beta′-Mg9Si5, holes | HSE06+SOC | Seebeck coefficient at 300 K (doping 1e+18 per cm³): 302 μV/K | Seebeck coefficient at 300 K (doping 1e+19 per cm³): 200 μV/K | Seebeck coefficient at 300 K (doping 1e+20 per cm³): 69 μV/K | Seebeck coefficient at 300 K (doping 1e+21 per cm³): 47 μV/K